Computed values

Compound & Space group & System & Method & E$_{strained}$ − E$_{unstrained}$ [meV atom⁻¹] & Average in-plane stress (tensile positive) [GPa] \\
\hline
BaSiO$_{3}$ & P2$_{1}$2$_{1}$2$_{1}$, orthorhombic & -2.4% biaxial strain in the (100) plane & DFT-PBEsol & 6.842 & -2.762 \\
Ge$_{3}$C & R$\bar{3}$m, rhombohedral & +2.4% biaxial strain in the (0001) plane, other dimensions held & MACE-MPA-0 (machine-learned potential) & 8.948 & 3.374 \\